When SrZn2Sb2 (P-3m1) is calculated with r2SCAN+rVV10, the volume of the conventional unit cell is 133.9 Å³ and the number of formula units Z is 1.
We ran PET-OMat-S (machine-learned potential) on NiS (No. 225) and found that its unit cell volume is 105.6 Å³, its number of formula units Z is 4 and its volume per atom is 13.20 Å³.
When LaEuZr2N4 (R-3m) is calculated with r²SCAN, the cell volume (hexagonal axes) is 342.7 Å³ and the number of atoms in the cell is 24.
We ran rigid-ion Morse (force field) on ZrZnO₃ (No. 12) and found that its cell volume (Z = 4) is 266.6 Å³ and its volume per atom is 13.33 Å³.
When WMnZn₂S₆ (No. 1) is calculated with r2SCAN+rVV10, the volume of the unit cell is 1520 Å³, the number of formula units Z is 8 and the volume per atom is 19.00 Å³.
When Co₅CaGe₃ (No. 63) is calculated with r²SCAN, the unit-cell volume (Z = 4) is 528.8 Å³ and the volume per atom is 14.69 Å³.
We ran r2SCAN+D3(BJ) on H3PSe4 (Cm) (remark: doubtful) and found that its volume of the unit cell is 361.8 Å³ and its number of formula units Z is 2.
We ran optB86b-vdW on 1T-ZrSe₂ (No. 164) and found that its unit cell volume is 75.42 Å³ and its number of formula units Z is 1.
We ran PBEsol on ordered In₀.₅Ga₀.₅As (No. 26) and found that its unit cell volume (8 atoms) is 202.6 Å³.
When U₃O₈ (No. 189) is calculated with r2SCAN+rVV10, the unit cell volume (11 atoms) is 164.6 Å³.
We ran r²SCAN on Zr₅GeSb₃ (No. 193) and found that its unit-cell volume (Z = 2) is 381.6 Å³.
We ran r²SCAN on TaCuNa₂S₄ (No. 121) and found that its conventional cell volume is 382.3 Å³ and its number of formula units Z is 2.